Simulation summary

Hf2N2Po (P63/mmc)
functional: DFT-r2SCAN
formation energy of the most stable exchange antisite pair: 6.76 eV

BaThAs2 (P63/mmc), elements: metals
functional: DFT-r2SCAN
formation energy of the most stable exchange antisite pair: 1.66 eV

SrCd2Sb2 (P-3m1), elements: metals
functional: r²SCAN+rVV10
formation energy of the most stable exchange antisite pair: 2.27 eV

Cu2ZnSiSeS3 (Cm)
functional: r²SCAN+rVV10
formation energy of the most stable exchange antisite pair: 0.22 eV